With r2SCAN, we obtain for hexagonal B2N3Si [P-6, No. 174] a unit-cell volume of 376.2 Å³ and a number of atoms in the cell of 36.
Calculations on KZrF5 [Immm] with PET-MAD-S 1.6 (machine-learned potential) yield a unit cell volume of 281.1 Å³, a number of formula units Z of 2 and a volume per atom of 20.08 Å³.
With r2SCAN, we obtain for Zn4Al3InN4O4 [P1] a cell volume V of 186.9 Å³ and a number of atoms in the cell of 16.
With PBE, we obtain for tetragonal MoNiSi2Zr [I-4m2, No. 119] a cell volume V (10 atoms) of 154.2 Å³.
With WC, we obtain for LiCrS2 [P-3m1] (remark: not the ground state) a volume of the conventional unit cell (Z = 1) of 61.57 Å³.
With PBE, we obtain for Ni4Si7B2 [P-42m] a cell volume V of 164.8 Å³, a number of formula units Z of 1 and a volume per atom of 12.68 Å³.
With r2SCAN, we obtain for tetragonal CuHoRhSi2 [I-4m2, No. 119] a cell volume V of 158.1 Å³, a number of atoms in the cell of 10 and a volume per atom of 15.81 Å³.
Calculations on In4N2PAs [I-42m] with optB88-vdW yield a conventional cell volume of 341.8 Å³, a number of formula units Z of 2 and a volume per atom of 21.36 Å³.
Calculations on defect chalcopyrite Ga2S4Zn [I-4, No. 82] with AM05 yield a unit cell volume of 290.7 Å³ and a number of atoms in the cell of 14.
With PBE, we obtain for rutile O2Sn [P4_2/mnm, No. 136] a unit cell volume of 76.98 Å³ and a number of atoms in the cell of 6.
Calculations on orthorhombic C2Nb2Ta [Immm, No. 71] with r2SCAN yield a volume of the conventional unit cell of 130.5 Å³ and a number of formula units Z of 2.
Calculations on tetragonal AgAuLa4Ni8Sb6 [I-42m, No. 121] with r2SCAN yield a unit cell volume of 789.6 Å³ and a number of formula units Z of 2.
Calculations on Ni with CHGNet 0.3.0 (machine-learned potential) yield a unit cell volume of 43.00 Å³, a number of atoms in the cell of 4 and a volume per atom of 10.75 Å³.
Calculations on monoclinic Fe3MnP2 [Pm, No. 6] with r2SCAN yield a volume of the unit cell (18 atoms) of 204.3 Å³ and a volume per atom of 11.35 Å³.
With rev-vdW-DF2, we obtain for Sn2TaSe2 [Fmm2] a volume of the unit cell of 486.0 Å³ and a number of formula units Z of 4.
With r²SCAN+rVV10, we obtain for Ti2Mo3Si3 [P1] a unit cell volume (16 atoms) of 229.4 Å³.
With HSE06, we obtain for monoclinic Ba3Pb2S6Sn [C2, No. 5] a cell volume V of 720.8 Å³, a number of formula units Z of 2 and a volume per atom of 30.03 Å³.
Calculations on hexagonal NbRu [P-6m2, No. 187] with PBEsol yield a cell volume (Z = 1) of 30.70 Å³.
Calculations on La2Y2Al3Ga [P-4m2] with r2SCAN yield a volume of the conventional unit cell of 202.2 Å³ and a number of formula units Z of 1.
Calculations on trigonal CO4Tl4 [P-3m1, No. 164] with r2SCAN yield a unit cell volume of 217.3 Å³ and a number of formula units Z of 1.
Calculations on ZrAu3 [Pmmn] with r2SCAN yield a unit cell volume (8 atoms) of 146.1 Å³ and a volume per atom of 18.26 Å³.
With PBEsol, we obtain for orthorhombic NbO4Ru [F222, No. 22] a unit-cell volume (Z = 4) of 281.8 Å³.
Calculations on orthorhombic Fe3Ni2Pt [Cmmm, No. 65] with MACE-MPA-0 (machine-learned potential) yield a volume of the conventional unit cell (Z = 2) of 148.1 Å³ and a volume per atom of 12.34 Å³.
Calculations on Pb2SeBr2 [Pnma] with r²SCAN+rVV10 yield a conventional cell volume (Z = 4) of 610.2 Å³.
With vdW-DF-cx, we obtain for tetragonal Al6CaCu [P4/mmm, No. 123] a volume of the conventional unit cell (Z = 1) of 150.0 Å³.
Calculations on Ca2CoO4 [Pnma] with r²SCAN+U yield a volume of the unit cell (Z = 4) of 404.3 Å³.
Calculations on monoclinic As2Ge2Mg2PSb [C2, No. 5] with PET-OMat-S (machine-learned potential) yield a unit cell volume (16 atoms) of 420.7 Å³.
With r2SCAN, we obtain for orthorhombic Al2Ti2V [Amm2, No. 38] a unit-cell volume (Z = 2) of 153.8 Å³.
Calculations on rhombohedral BrO3Tl [R3m, No. 160] with r²SCAN+rVV10 yield a volume of the conventional unit cell (hexagonal axes, 15 atoms) of 254.5 Å³.
With HSE06, we obtain for rhombohedral As2AuCs5 [R-3m, No. 166] a volume of the unit cell (hexagonal axes, 24 atoms) of 981.5 Å³.
With r2SCAN, we obtain for tetragonal O4PbRa2 [I4/mmm, No. 139] a cell volume V (Z = 2) of 262.2 Å³ and a volume per atom of 18.73 Å³.
With HSE06, we obtain for cubic Pd2SnY [Fm-3m, No. 225] a unit cell volume of 307.9 Å³ and a number of atoms in the cell of 16.